{"formula": "Fe2MnSi", "sg": "P4/mmm", "xc": "r2SCAN meta-GGA", "conventional cell volume (4 atoms) [Å³]": 46.56, "volume per atom [Å³]": 11.64}